| Crystal | Symmetry | Functional | Incompressibility [GPa] |
|---|---|---|---|
| KLiS (potassium lithium sulfide) | P4/nmm | r²SCAN+rVV10 | 32 |
| InBi | F-43m | DFT-PBEsol | 36 |